LaLuTe4 (space group P4mm) by r²SCAN+rVV10 -> formation energy from the elements -1.39 eV per atom
LiSbSiO4 (space group P21) by r²SCAN+U -> formation energy from the elements -2.35 eV per atom
ordered LiTa₀.₅Nb₀.₅O₃ (space group Fm3̄m) by DFT-LDA (remark: doubtful: it includes the strain energy of another functional's geometry) -> formation energy from the elements -2.80 eV per atom
Cu₂CdSnTe₄ (space group I4̄2m) by r2SCAN meta-GGA -> formation energy from the elements -0.27 eV per atom